DFT results

Ba₂AuO₂Br (#166)
functional: r²SCAN+D4
volume of the conventional unit cell (hexagonal axes): 483.0 Å³
number of atoms in the cell: 18

Ti₂InC MAX phase
functional: PET-OMAD-S (machine-learned potential)
volume of the conventional unit cell (8 atoms): 117.3 Å³

SrCa₂F₆ (#139)
functional: DFT (PBE)
volume of the conventional unit cell: 267.6 Å³
number of formula units Z: 2

Ag₂Cu₃Se₄ (#215)
functional: DFT-LDA
volume of the conventional unit cell (9 atoms): 189.0 Å³

Re₂Os₂Pt (#63)
functional: r2SCAN meta-GGA
volume of the conventional unit cell: 288.0 Å³
number of formula units Z: 4
volume per atom: 14.40 Å³

SrV₄O₉ (#85)
functional: r²SCAN+U
volume of the conventional unit cell (28 atoms): 371.8 Å³

bronze-phase titanium dioxide
functional: DFT-LDA
volume of the conventional unit cell: 276.3 Å³
number of atoms in the cell: 24
volume per atom: 11.51 Å³

SiSSe (Ima2)
functional: DFT-LDA
remark: doubtful: it relaxed to a cell whose proportions differ from the given one's by over 8%
volume of the conventional unit cell (Z = 4): 296.3 Å³

Ac₃Cu₂Si₄ (#12)
functional: r2SCAN meta-GGA
volume of the conventional unit cell (Z = 2): 420.3 Å³

CuPt-ordered InGaAs₂ (#160)
functional: PET-OMat-S (machine-learned potential)
volume of the conventional unit cell (hexagonal axes): 321.4 Å³
number of formula units Z: 3

RbLiTeO3 (R3m)
functional: r2SCAN meta-GGA
volume of the conventional unit cell (hexagonal axes): 343.8 Å³
number of atoms in the cell: 18
volume per atom: 19.10 Å³

Pu₃As₂O₂ (#12)
functional: r2SCAN meta-GGA
volume of the conventional unit cell (Z = 2): 282.8 Å³
volume per atom: 20.20 Å³

Sn₂C₅Si (#156)
functional: DFT (PBEsol)
volume of the conventional unit cell (8 atoms): 97.54 Å³

Pt (platinum)
functional: DFT (PBEsol)
volume of the conventional unit cell (4 atoms): 60.08 Å³

KScBr₄ (#15)
functional: r2SCAN meta-GGA
volume of the conventional unit cell (24 atoms): 859.9 Å³

Mg₄Pd₂Ag₃ (#164)
functional: MACE-MPA-0 (machine-learned potential)
volume of the conventional unit cell: 157.2 Å³
number of atoms in the cell: 9
volume per atom: 17.47 Å³